DFT results

* FeSi-type RuSi (P213): PET-OMAD-S (machine-learned potential) unit cell volume (8 atoms) 103.0 Å³
* Ti6AlInN2 (Fm-3m): PET-OMAD-S (machine-learned potential) volume of the conventional unit cell 558.9 Å³, number of formula units Z 4
* L12 ZrIr3 (Pm-3m): r2SCAN cell volume 62.11 Å³, number of formula units Z 1
* Li$_{2}$CrBr$_{4}$ (C2/m): PBEsol unit cell volume (Z = 2) 317.7 Å³, volume per atom 22.70 Å³
* Al$_{4}$SbP$_{3}$ (Amm2): r2SCAN+rVV10 cell volume 358.9 Å³, number of formula units Z 2, volume per atom 22.43 Å³
* Ni$_{2}$AuCuIn$_{8}$ (P422): HSE06 conventional cell volume 237.7 Å³, number of atoms in the cell 12
* V$_{3}$Rh$_{2}$Ir$_{3}$ (Immm): r2SCAN unit cell volume (16 atoms) 218.9 Å³, volume per atom 13.68 Å³
* ScAlP$_{2}$ (P4/mmm): r2SCAN conventional cell volume 70.97 Å³, number of formula units Z 1
* SrWN$_{3}$ (P2$_{1}$/c): HSE06 cell volume V (Z = 4) 295.6 Å³
* Hf3Zr (Pmm2): PET-OMat-S (machine-learned potential) conventional cell volume 90.57 Å³, number of formula units Z 1
* NiPdGe$_{2}$ (P2$_{1}$/m): r2SCAN cell volume 117.9 Å³, number of formula units Z 2
* Co3NiIr5Pt (Pm): r2SCAN unit cell volume 132.1 Å³, number of atoms in the cell 10, volume per atom 13.21 Å³